Computed values

compound; symmetry; theory; result
triclinic Sr23LaPaTe7O48; P-1; r2SCANh; "unit cell volume (80 atoms) 1201 Å³; volume per atom 15.01 Å³"
ZrO2; P42/nmc; HSEsol; "unit cell volume (Z = 2) 65.22 Å³; volume per atom 10.87 Å³"
tetragonal HfZrN2; P4/mmm; rSCAN; "unit cell volume 46.92 Å³; number of formula units Z 1"
monoclinic Sc3InAlN5; Cm; PET-OMat-S (machine-learned potential); "unit cell volume 225.4 Å³; number of formula units Z 2; volume per atom 11.27 Å³"
cubic PbTiO3; -; DFT-r2SCAN; "unit cell volume (Z = 1) 60.95 Å³; volume per atom 12.19 Å³"
monoclinic Sn3Ge3Se2S2Te2; Cm; DFT-PBEsol; "unit cell volume (24 atoms) 594.4 Å³; volume per atom 24.77 Å³"
hexagonal HfB2; -; DFT (LDA); "unit cell volume (Z = 1) 28.40 Å³; volume per atom 9.468 Å³"
monoclinic PbGe5; P2_1/m; DFT-r2SCAN; "unit cell volume 307.4 Å³; number of formula units Z 2"
ZnNbF6; P21; DFT-r2SCAN; "unit cell volume 204.0 Å³; number of formula units Z 2; volume per atom 12.75 Å³"
cubic Ca2TiSnO6; Fm-3m; DFT-r2SCAN; "unit cell volume 487.7 Å³; number of formula units Z 4; volume per atom 12.19 Å³"
MnFe; Pmma; DFT-r2SCAN; unit cell volume (4 atoms) 53.40 Å³
trigonal MgZn3Se3Te; P3m1; DFT-HSE06; "unit cell volume 203.4 Å³; number of formula units Z 1"
monoclinic WNbVSi6; P2; SevenNet-l3i5 (machine-learned potential); "unit cell volume (9 atoms) 124.0 Å³; volume per atom 13.78 Å³"
L10 VRh; -; DFT-PBEsol; "unit cell volume (2 atoms) 26.39 Å³; volume per atom 13.19 Å³"
bcc Ta; -; PW91; "unit cell volume 36.54 Å³; number of atoms in the cell 2; volume per atom 18.27 Å³"
rhombohedral LiNbO3; R3c; MACE-MPA-0+D3(BJ) (machine-learned potential); unit cell volume (hexagonal axes, Z = 6) 324.4 Å³
orthorhombic Na2CdO2; Pna2_1; DFT-HSE06; unit cell volume (Z = 4) 287.0 Å³
RhAuGa4; Imma; DFT-r2SCAN; "unit cell volume (24 atoms) 425.0 Å³; volume per atom 17.71 Å³"
hexagonal NaCu5S3; P6_322; r2SCAN+rVV10; unit cell volume (Z = 2) 283.0 Å³
orthorhombic Ta6V3Co3C2; Imm2; DFT-PBE; "unit cell volume 762.2 Å³; number of formula units Z 4"
La2Ru2GeSi; P4mm; DFT-PBEsol; unit cell volume (6 atoms) 126.5 Å³
rhombohedral Zr2VAl3; R-3m; DFT-r2SCAN; unit cell volume (hexagonal axes, 18 atoms) 322.0 Å³
ZnSnO3; R32; DFT-PBE; "unit cell volume (hexagonal axes) 353.7 Å³; number of formula units Z 6"
orthorhombic Lu2Cu2O5; Pna2_1; DFT-r2SCAN; "unit cell volume 448.9 Å³; number of atoms in the cell 36"